Computed values

[optB86b-vdW] Ta3NbC2S4 [P3m1]: unit cell volume = 159.3 Å³, number of formula units Z = 1
[LAK] BaTiS3 [P3m1]: volume of the conventional unit cell (Z = 1) = 122.8 Å³
[PBEsol+D3(BJ)] ordered In0.25Al0.25Ga0.5P [Pmm2]: cell volume = 169.8 Å³, number of atoms in the cell = 8
[PBE] LuTiSi [P4/nmm]: unit cell volume (Z = 2) = 117.2 Å³
[r2SCAN] CuAgHgSiSe2Te2 [Aem2]: volume of the unit cell (32 atoms) = 860.5 Å³, volume per atom = 26.89 Å³
[r²SCAN+rVV10] MgAl2SiN4 [Pmn21]: unit cell volume (16 atoms) = 167.4 Å³
[MACE-MPA-0 (machine-learned potential)] Ge3HfTi2O9 [P4/mmm]: unit cell volume = 190.6 Å³, number of formula units Z = 1
[r²SCAN+rVV10] AgGe2Te3 [Immm]: unit cell volume = 302.0 Å³, number of atoms in the cell = 12